Simulation summary

Within r²SCAN, hexagonal Ti4ZnInC2 (titanium zinc indium carbide) [P-6m2, hexagonal] is found to have a conventional cell volume of 115.0 Å³ and a number of formula units Z of 1.

cubic zinc sulphate (ZnSO4) [F-43m, cubic] was studied in vdW-DF-cx, where its conventional cell volume equals 479.0 Å³ and its number of atoms in the cell equals 24.

Within PBE+D3(BJ), trigonal TiSnS3Se [P3m1, trigonal] is found to have a conventional cell volume of 127.9 Å³, a number of formula units Z of 1 and a volume per atom of 21.32 Å³.

Within r²SCAN, hexagonal intermetallic Sc6RhIn2 [P-62m, hexagonal] is found to have a conventional cell volume of 203.6 Å³ and a number of formula units Z of 1.

Within HSE06, beta-strontium cyanamide [R-3m, rhombohedral] is found to have a conventional cell volume (hexagonal axes, Z = 3) of 207.6 Å³.

Within PET-OMat-S (machine-learned potential), orthorhombic intermetallic InAl3 [Cmmm, orthorhombic] is found to have a conventional cell volume of 154.5 Å³ and a number of formula units Z of 2.

tetragonal intermetallic TiTaRu2 [P4/mmm, tetragonal] was studied in r²SCAN, where its conventional cell volume (4 atoms) equals 60.33 Å³.

K2V2Mo2SiO12 [P212121] was studied in r²SCAN+rVV10, where its conventional cell volume equals 1037 Å³ and its number of formula units Z equals 4.

Within CHGNet 0.3.0 (machine-learned potential), tetragonal intermetallic ErV2Ga4 [I4/mmm, tetragonal] is found to have a conventional cell volume (Z = 2) of 227.3 Å³ and a volume per atom of 16.24 Å³.

Within r²SCAN, xenotime-type lutetium arsenate is found to have a conventional cell volume (Z = 4) of 303.6 Å³ and a volume per atom of 12.65 Å³.

Ti2WNi [Fm-3m] was studied in LDA, where its conventional cell volume equals 220.4 Å³ and its number of atoms in the cell equals 16.

trigonal La3Mn5ZrO14 (lanthanum manganese zirconium oxide) [P321, trigonal] was studied in PBE+U, where its conventional cell volume equals 325.9 Å³ and its number of formula units Z equals 1.

ZrWSe4 [P312] was studied in r²SCAN+rVV10, where its conventional cell volume equals 1732 Å³, its number of atoms in the cell equals 72 and its volume per atom equals 24.06 Å³.

orthorhombic CaFeSi2 (calcium iron silicide) [Cmcm, orthorhombic] was studied in PET-OMat-S (machine-learned potential), where its conventional cell volume (Z = 4) equals 274.2 Å³.

Within r²SCAN, LiCaN [P42/mmc] is found to have a conventional cell volume (Z = 2) of 91.74 Å³ and a volume per atom of 15.29 Å³.

orthorhombic Cu2ZnPbS4 (copper zinc lead sulfide) [Pmn21, orthorhombic] was studied in WC, where its conventional cell volume (16 atoms) equals 327.3 Å³.